Calculated properties

Nb$_{6}$SnSb (Pm$\bar{3}$); r2SCAN meta-GGA; G 64 GPa; E-modulus 170 GPa
Ca$_{5}$Ge$_{3}$O (I4/mcm); r2SCAN meta-GGA; G 32.1 GPa; E-modulus 76.6 GPa; Poisson's coefficient ν 0.19; theoretical density 3.28 g/cm³; hydrostatic bulk modulus 41.5 GPa; universal anisotropy 0.10
Cs2NdTbTe4 (P2/c); r2SCAN meta-GGA; G 17 GPa; E-modulus 42 GPa
AuGa2 (Fm-3m); r2SCAN meta-GGA; G 19 GPa; E-modulus 53 GPa
Zr$_{7}$TaC$_{8}$ (Fm$\bar{3}$m); r2SCAN meta-GGA; G 186 GPa; E-modulus 445 GPa
Gd$_{2}$Ni$_{2}$In (Cmmm); r2SCAN meta-GGA; G 37 GPa; E-modulus 96 GPa
CdThMo$_{3}$O$_{12}$ (P6$_{3}$/m); r2SCAN meta-GGA; G 29.1 GPa; E-modulus 69.3 GPa; Poisson's coefficient ν 0.19; theoretical density 5.14 g/cm³; hydrostatic bulk modulus 34.2 GPa; universal anisotropy 0.41
Ba$_{5}$Pt$_{2}$Sn (I4/mcm); r2SCAN meta-GGA; G 10.7 GPa; E-modulus 28.4 GPa; Poisson's coefficient ν 0.33; theoretical density 6.71 g/cm³; hydrostatic bulk modulus 27.9 GPa; universal anisotropy 0.55
ScPtAl$_{5}$ (P4/mmm); r2SCAN meta-GGA; G 67.2 GPa; E-modulus 168 GPa; Poisson's coefficient ν 0.25; theoretical density 5.18 g/cm³; hydrostatic bulk modulus 110 GPa; universal anisotropy 0.25
HoPd₂Ge (Pnma); r2SCAN meta-GGA; G 47.4 GPa; E-modulus 127 GPa; Poisson's coefficient ν 0.34; theoretical density 10.4 g/cm³; hydrostatic bulk modulus 130 GPa; universal anisotropy 0.19
TaRh$_{8}$ (I4/mmm); r2SCAN meta-GGA; G 150 GPa; E-modulus 382 GPa; Poisson's coefficient ν 0.27; theoretical density 13.1 g/cm³; hydrostatic bulk modulus 277 GPa; universal anisotropy 0.41
Os$_{2}$MnSi (Fm$\bar{3}$m); r2SCAN meta-GGA; G 158 GPa; E-modulus 402 GPa